Calculated properties

ScInN2 [R-3m], +1.8% shear strain between [0001] and [1-100] by PBE → theoretical smallest direct gap 2.622 eV
cubic ZnTe by LDA → theoretical smallest direct gap 1.104 eV [experiment: band gap 2.26 eV (bulk)]
cubic InP [F-43m] by GW (G0W0 from PBE) → theoretical smallest direct gap 1.169 eV [experiment: band gap 1.35 eV (cubic (-43m))]
cubic Ag$_2$O [Pn-3m], at 12 GPa by r²SCANh → theoretical smallest direct gap 1.179 eV [experiment: Ag2O (Pn-3m) at ambient pressure: band gap 1.4 eV (direct, approximate)]